{"formula": "rhombohedral Bi3PbIn3Ni7Zr6Th", "sg": "R3", "case": "temperature: 300", "xc": "derived from AMSET without the carriers' screening of phonons (r2SCAN's bands fitted to HSE06's, with spin-orbit coupling), and from the phonons' Boltzmann equation (r2SCAN+rVV10)", "maximum n-type thermoelectric figure of merit at 900 K (κL scaled from 300 K)": 1.57}